Simulation summary

compound & space group & case & functional & result \\
\hline
Ca$_{2}$Sn$_{3}$O$_{8}$ & P6$_{3}$mc, #186 & T = 600 K & r²SCAN & median heat-carrier MFP 18 nm; median v$_{g}$ of heat-carrying phonons 2.7 km s⁻¹; κ-weighted median phonon relaxation time 5.9 ps \\
K$_{2}$LiPuBr$_{6}$ & P2$_{1}$/c, #14 & - & r2SCAN+rVV10 & electron DOS mass m$_{de}$ 17 m0; effective DOS N$_{c}$ (T = 300 K) 1.7e+21 cm⁻³; ΔE to next CB (same spin) 0.00 eV; energy separation to the opposite-spin conduction band minimum 1.67 eV; m*$_{DOS}$,h 24 m0; valence-band effective DOS at 300 K 3e+21 cm⁻³ \\
Y$_{3}$Zn$_{2}$Al$_{9}$ & Immm, #71 & - & r²SCAN & G-modulus 51.7 GPa; E 128 GPa; Poisson coefficient 0.24; ρ 4.03 g/cc; inverse volume compressibility 82.2 GPa; universal elastic anisotropy index 0.23 \\
Y4PSe3 & I4/mmm & - & r²SCAN & unscreened plasma frequency 4.97 eV; rms electron group velocity at E$_{F}$ 7.84 ×10⁵ m/s; λ × ρ$_{0}$ 16.5 ×10⁻¹⁶ Ω m²; ω$_{p}$,min 3.14 eV; largest principal plasma frequency 5.67 eV; ρλ along the most favorable axis 12.9 ×10⁻¹⁶ Ω m² \\